{"compound": "Zr2NbB4", "space_group": "Immm", "method": "MS-B86bl", "calculated E_gap [eV]": 0.00}
{"compound": "Hf3Ir5B2", "space_group": "P4/mbm", "method": "HSE06 with spin–orbit coupling", "intrinsic σ/τ at room temperature [×10¹⁸ per Ω m s]": 530, "intrinsic σ/τ at 600 K [×10¹⁸ per Ω m s]": 530, "intrinsic σ/τ at 900 K [×10¹⁸ per Ω m s]": 520}